{"formula": "SrAu3Sn", "sg": "I4mm", "xc": "r2SCAN meta-GGA", "plasma frequency [eV]": 4.12, "rms Fermi velocity [×10⁵ m/s]": 6.02, "resistivity times mean free path [×10⁻¹⁶ Ω m²]": 19.2, "lowest plasma frequency [eV]": 3.64, "highest plasma frequency [eV]": 4.34, "resistivity times mean free path along best axis [×10⁻¹⁶ Ω m²]": 17.8}
{"formula": "Hf5Al", "sg": "Cmmm", "xc": "r2SCAN meta-GGA", "plasma frequency [eV]": 3.26, "rms Fermi velocity [×10⁵ m/s]": 2.96, "resistivity times mean free path [×10⁻¹⁶ Ω m²]": 14.6, "lowest plasma frequency [eV]": 3.17, "highest plasma frequency [eV]": 3.37, "resistivity times mean free path along best axis [×10⁻¹⁶ Ω m²]": 12.8}
{"formula": "Ga3Sn5", "sg": "Cmmm", "xc": "r2SCAN meta-GGA", "plasma frequency [eV]": 9.69, "rms Fermi velocity [×10⁵ m/s]": 13.5, "resistivity times mean free path [×10⁻¹⁶ Ω m²]": 7.46, "lowest plasma frequency [eV]": 9.35, "highest plasma frequency [eV]": 10.03, "resistivity times mean free path along best axis [×10⁻¹⁶ Ω m²]": 7.06}
{"formula": "TiTa5Ir2", "sg": "P-4m2", "xc": "r2SCAN meta-GGA", "plasma frequency [eV]": 3.90, "rms Fermi velocity [×10⁵ m/s]": 4.30, "resistivity times mean free path [×10⁻¹⁶ Ω m²]": 15.4, "lowest plasma frequency [eV]": 3.80, "highest plasma frequency [eV]": 4.08, "resistivity times mean free path along best axis [×10⁻¹⁶ Ω m²]": 13.6}